When tetragonal neptunium monoantimonide (NpSb) in P4/mmm, no. 123 is calculated with DFT (r2SCAN) (remark: doubtful: it relaxed to a cell whose proportions differ from the given one's by over 8%), the energy of formation is -0.7 eV per atom.

When monoclinic LiSePS in Pm, no. 6 is calculated with OFR2, the energy of formation is -0.6 eV per atom.

We ran SevenNet-0 (machine-learned potential) on trigonal BiZnCsBr$_6$ in P312, no. 149 and found that its energy of formation is -1.2 eV per atom.

We ran r²SCAN+D3(BJ) on hexagonal Zn$_2$CuPdSr$_4$ in P$\bar{6}$m2, no. 187 and found that its energy of formation is -0.3 eV per atom.

We ran DFT (r2SCAN) on trigonal caesium hexafluoroplatinate(IV) (Cs$_2$PtF$_6$) in P$\bar{3}$m1, no. 164 and found that its energy of formation is -2.4 eV per atom.

We ran rVV10 on triclinic InAuTe$_2$ in P1, no. 1 and found that its energy of formation is -0.1 eV per atom.

We ran WC on tetragonal Ca$_2$Ba$_2$Sb$_2$O in I4/mmm, no. 139 and found that its energy of formation is -1.8 eV per atom.

When rhombohedral PuTlNa$_2$I$_6$ in R3, no. 146 is calculated with r²SCAN+U, the energy of formation is -1.3 eV per atom.

We ran r²SCAN+rVV10 on RbCuZrTe3 in P21/m and found that its energy of formation is -0.9 eV per atom.

We ran DFT (r2SCAN) on Ca2MgPAs in Cmc21 and found that its energy of formation is -1.3 eV per atom.

When tetragonal MnCoMg$_{30}$O$_{32}$ in P4/mmm, no. 123 is calculated with r²SCAN+U, the energy of formation is -3.0 eV per atom.

When cubic ZnCdK$_2$F$_6$ in Fm$\bar{3}$m, no. 225 is calculated with DFT (r2SCAN), the energy of formation is -2.8 eV per atom.

When rhombohedral Al$_2$In$_3$AsSb$_4$ in R3m, no. 160 is calculated with DFT (PBEsol), the energy of formation is -0.1 eV per atom.

When c-boron nitride is calculated with r²SCANh, the energy of formation is -1.3 eV per atom. In experiments on it, the formation enthalpy is -266.1 kJ/mol, or -1.379 eV/atom (cubic (c-BN), 298 K).

We ran DFT (r2SCAN) on triclinic AuPt$_3$Pd$_8$ in P$\bar{1}$, no. 2 and found that its energy of formation is 0.0 eV per atom.

When a 2D form of rhombohedral ErHCl in R$\bar{3}$m, no. 166 (1 monolayer) is calculated with rVV10, the energy of formation is -1.6 eV per atom.

We ran r²SCAN+rVV10 on cubic BiGaMg in F$\bar{4}$3m, no. 216 and found that its energy of formation is 0.0 eV per atom.

When trigonal Al$_2$Ga$_4$As$_3$P$_3$ in P3m1, no. 156 is calculated with PET-OMAD-S (machine-learned potential), the energy of formation is -0.4 eV per atom.

We ran PET-OMat-S (machine-learned potential) on tetragonal Sc$_4$CAs$_2$ in I4/mmm, no. 139 and found that its energy of formation is -1.0 eV per atom.

We ran r²SCAN+rVV10 on monoclinic CdMg$_5$Te$_6$ in Pm, no. 6 (remark: doubtful: it includes the strain energy of another functional's geometry) and found that its energy of formation is -0.9 eV per atom.

We ran DFT (r2SCAN) on HfB12 in Fm-3m and found that its energy of formation is -0.2 eV per atom.

When cubic vanadium monocarbide is calculated with RPA@r²SCAN (remark: doubtful: it includes the strain energy of another functional's geometry), the energy of formation is -0.5 eV per atom. Experiment gives VC (Fm-3m) a formation enthalpy of -102.6 kJ/mol (298 K).

We ran DFT (PBEsol) on Na2RhO2F in P-3m1 and found that its energy of formation is -1.7 eV per atom.

We ran DFT (r2SCAN) on tetragonal InPt in P4/mmm, no. 123 and found that its energy of formation is -0.5 eV per atom.